Within SevenNet-l3i5 (machine-learned potential), BaSrCl4 [R-3m] is found to have a volume of the unit cell (hexagonal axes, 18 atoms) of 567.4 Å³ and a volume per atom of 31.52 Å³.
Within DFT-PBEsol, InAlS3 [R-3c] is found to have a volume of the unit cell (hexagonal axes, Z = 6) of 571.2 Å³.
CaSn3O7 [P-1] was studied in DFT-r2SCAN, where its volume of the unit cell equals 280.9 Å³, its number of atoms in the cell equals 22 and its volume per atom equals 12.77 Å³.
Within DFT-r2SCAN, Ba2La3Si7 [Cmcm] is found to have a volume of the unit cell of 1228 Å³, a number of formula units Z of 4 and a volume per atom of 25.59 Å³.
Within DFT-r2SCAN, AuCuF6 [P21/c] is found to have a volume of the unit cell of 226.9 Å³ and a number of atoms in the cell of 16.
InGa3SeS3 [R3m] was studied in r2SCAN+rVV10, where its volume of the unit cell (hexagonal axes) equals 564.2 Å³, its number of atoms in the cell equals 24 and its volume per atom equals 23.51 Å³.
Within optB88-vdW, Ga2AsP [Cm] is found to have a volume of the unit cell of 362.3 Å³ and a number of atoms in the cell of 16.
FeCo2In3Ga [C2/m] was studied in DFT-PBEsol (remark: doubtful), where its volume of the unit cell equals 220.3 Å³, its number of atoms in the cell equals 14 and its volume per atom equals 15.73 Å³.
Within r2SCAN+U+rVV10, ZrMoBr2Cl6 [P2] is found to have a volume of the unit cell of 277.7 Å³ and a number of formula units Z of 1.
Within PBE+SOC, AlSb is found to have a volume of the unit cell (Z = 4) of 242.2 Å³ and a volume per atom of 30.27 Å³.
HgAuSeF [Pmma] was studied in DFT-r2SCAN, where its volume of the unit cell (Z = 2) equals 170.0 Å³.
Within rev-vdW-DF2, CrGaS2I2 [Pmm2] is found to have a volume of the unit cell (Z = 1) of 157.4 Å³.
Within DFT-HSE06, Li2CaHfF8 [I-4] is found to have a volume of the unit cell (24 atoms) of 275.8 Å³.
half-Heusler TiPtSn was studied in r2SCAN0, where its volume of the unit cell equals 232.1 Å³ and its number of atoms in the cell equals 12.
Within DFT-r2SCAN, hexagonal Mn3Sn [P63/mmc] is found to have a volume of the unit cell of 132.0 Å³ and a number of atoms in the cell of 8.
Within DFT-r2SCAN, NaLiTe [Pnma] is found to have a volume of the unit cell of 293.0 Å³, a number of formula units Z of 4 and a volume per atom of 24.42 Å³.
Within r2SCAN+rVV10, vacancy-ordered double perovskite Cs2SnCl6 is found to have a volume of the unit cell (36 atoms) of 1088 Å³.
Within r2SCAN+rVV10, Cs2CrO4 [Pnma] is found to have a volume of the unit cell of 575.4 Å³ and a number of atoms in the cell of 28.
Zr5NbC5 [C2/m] was studied in DFT-HSE06, where its volume of the unit cell (Z = 2) equals 299.8 Å³ and its volume per atom equals 13.63 Å³.
CdSnP8 [P-1] was studied in r2SCANh, where its volume of the unit cell (Z = 1) equals 219.9 Å³ and its volume per atom equals 21.99 Å³.
FeIn2GaO6 [R3] was studied in r2SCANh, where its volume of the unit cell (hexagonal axes, 30 atoms) equals 335.1 Å³.
Within DFT-PBEsol, CoNiSn2 [P4/mmm] is found to have a volume of the unit cell (4 atoms) of 60.71 Å³.
Ti2N2O [Cmc21] was studied in MACE-MPA-0+D3(BJ) (machine-learned potential), where its volume of the unit cell (20 atoms) equals 319.7 Å³ and its volume per atom equals 15.99 Å³.
Pd [Cmcm] was studied in PET-MAD-S 1.6 (machine-learned potential), where its volume of the unit cell equals 119.5 Å³ and its number of atoms in the cell equals 8.